Crystal & Symmetry & Case & Theory & Direction-averaged κ$_{L}$ (50 nm grains, 300 K, r²SCAN phonon BTE, one element's mass changed) [W/(m K)] \\
\hline
RbLiZnS$_{2}$ & #119 & temperature: 300, grain: 50, mass of: Rb, mass: 39.0 & Boltzmann equation in r2SCAN+rVV10, with Rb's mass set to 39 & 2.55 \\